formula & symmetry & functional & formation energy [eV atom⁻¹] \\
\hline
C22H24N4O4Zn & P-1 & r2SCAN+rVV10 & -0.2 \\
La3PdGa3Ge2 & P-62m, No. 189 & r2SCAN+SOC & -0.8 \\